Computed values

When Ag3Cu (space group I4/mmm) is calculated with PET-MAD-S 1.6 (machine-learned potential), the lowest optical phonon at the zone centre (negative if imaginary) is 105.6 cm⁻¹.
We ran HISS on HgF (space group I4/mmm) and found that its calculated band gap is 2.29 eV.